According to r2SCAN+U, rhombohedral FeRhF₆ (R3̄) has a bulk modulus of 43 GPa. Measurements on CaSO4 (anhydrite, Cmcm) find a bulk modulus of 54 GPa. At the DFT-r2SCAN level, hexagonal CaSO₄ (calcium sulphate) (P6₄22) shows a bulk modulus of 66 GPa. At the DFT-r2SCAN level, trigonal Sr₂Ca₄La (P3m1) shows a bulk modulus of 17 GPa. At the DFT-r2SCAN level, double perovskite Rb₂NaInF₆ shows a bulk modulus of 45 GPa. According to DFT-r2SCAN, tetragonal Na₂La₂Ti₃O₁₀ (I4/mmm) has a bulk modulus of 135 GPa. According to DFT-r2SCAN, EuGa2 (P6/mmm) has a bulk modulus of 52 GPa. At the MACE-MPA-0 (machine-learned potential) level, tetragonal Zr₃AuZn₂ (P4/mmm) shows a bulk modulus of 104 GPa. At the DFT-r2SCAN level, B2 RuGa (Pm-3m) shows a bulk modulus of 227 GPa. At the r2SCAN+rVV10 level, orthorhombic CsRbCu₂TiO₄ (Ima2) shows a bulk modulus of 25 GPa. According to r2SCAN+rVV10, monoclinic BaGaBi₂ (C2/c) has a bulk modulus of 33 GPa. At the r2SCAN+U level, tetragonal CuO (copper(II) oxide) (P4/mbm) shows a bulk modulus of 169 GPa. At the r2SCAN+rVV10 level, C28H40O2 (P-1) shows a bulk modulus of 10 GPa.